Simulation summary

According to DFT-PBEsol, a thin film exposing the (110) face of CaMgY$_{2}$ (thickness t ≈ 8 Å (ordered-cell indices), Ba substitution at the outermost Ca sites) has a work function φ of 2.73 eV. At the DFT (r2SCAN) level, the (0001) surface of Ba3Rh2RuO9 [R3m] (ending in half a plane of Rh over 3 O) shows a work function φ of 3.68 eV. According to r2SCAN+rVV10 with HSE06 band edges, Ni(111) on Si-ended La2SiO5(010) (X1 oxyorthosilicate structure) has an electron barrier height of 2.40 eV. At the hybrid DFT (HSE06) level, TiSn$_{2}$O$_{6}$ [P4$_{2}$/mnm, no. 136] shows a computed E$_{g}$ of 3.54 eV. According to hybrid DFT (HSE06), interstitial Mg in C [Fd-3m] (remark: further charges may be stable) has a (+1/+2) CTL above the VBM of 2.31 eV, a (+1/+2) CTL below the CBM of 2.99 eV, a (0/+1) CTL above the VBM of 3.03 eV and a (0/+1) CTL below the CBM of 2.27 eV. According to r2SCAN+U, CdNiSnO$_{4}$ [Imma, no. 74] has a DOS effective mass m$_{d}$* of the conduction band of 0.26 m_e, a N$_{C}$ (300 K) of 3.3e+18 cm^-3, a spacing of the two lowest conduction bands in the spin channel of the CBM of 2.29 eV, a hole effective mass m$_{h}$* of 2.3 m_e, a m*$_{DOS}$,h of 5.7 m_e and a VB effective density of states at 300 K of 3.4e+20 cm^-3. At the hybrid DFT (HSE06) level, Sb substituting for Hg in HgZn4SeTe4 [R3m] (1 in 4) shows a substitutional energy of 2.06 eV. At the DFT (r2SCAN) level, LaPt$_{2}$Al [P6$_{3}$/mmc, no. 194] shows a spectral position of the reflectivity minimum of 530 nm and a dip reflectance of 38 %.